Computed values

formula	space group	system	functional	remark	result
amorphous Co70Al19Hf6B5	-	-	r²SCAN	a learned potential made the glass	mass density ρ<sub>m</sub> 8.129 g/cm^3; mean coordination number ⟨r⟩ 12.42; mean nearest-neighbour bond distance 2.553 angstrom; formation energy relative to the pure elements -0.095 eV per atom
Mg<sub>3</sub>CdTe<sub>4</sub>	P-43m	Li<sub>Mg</sub> center, growth conditions giving the lowest defect formation energy	r2SCAN+rVV10 with HSE06 band edges	-	defect formation energy at the valence band maximum (q = +1) 1.02 eV; defect formation energy at the valence band maximum (q = 0) 1.04 eV; defect formation energy at the valence band maximum (q = -1) 1.61 eV
CaCo3V4O12	Im-3	-	HSE	doubtful: the run may have ended in a false, metastable or unconverged electronic or spin state	total magnetic moment per atom 0.3 μB per atom
Ba2AuGa3Ge4	P-4m2	-	r²SCAN	-	CIE L* 80; a* coordinate in CIELAB color space -1; colour coordinate b* 1; CIE 1976 a,b chroma 1